Simulation summary

When Cs<sub>2</sub>InCrF<sub>6</sub> (Fm-3m) is calculated with r2SCAN+U shifted to the HSE06 gap, the direct absorption onset at α = 10 μm⁻¹ is 4.54 eV, the absorption coefficient at 589 nm from direct transitions is 0.00 per μm and the ideal solar cell efficiency η (thickness L = 0.5 μm, direct absorption) is 0.0 %.
When elpasolite Rb<sub>2</sub>KYF<sub>6</sub> (Fm-3m) is calculated with r2SCAN shifted to the HSE06 gap, the direct absorption onset at α = 10 μm⁻¹ is 9.34 eV, the absorption coefficient at 589 nm from direct transitions is 0.00 per μm and the ideal solar cell efficiency η (thickness L = 0.5 μm, direct absorption) is 0.0 %.
We ran r2SCAN shifted to the HSE06 gap on fluorite hafnium(IV) oxide and found that its direct absorption onset at α = 10 μm⁻¹ is 6.24 eV, its absorption coefficient at 589 nm from direct transitions is 0.00 per μm and its ideal solar cell efficiency η (thickness L = 0.5 μm, direct absorption) is 0.0 %.
When Fr2NaIrF6 (Fm-3m) is calculated with r2SCAN shifted to the HSE06 gap+SOC, the direct absorption onset at α = 10 μm⁻¹ is 8.62 eV, the absorption coefficient at 589 nm from direct transitions is 0.00 per μm and the ideal solar cell efficiency η (thickness L = 0.5 μm, direct absorption) is 0.0 %.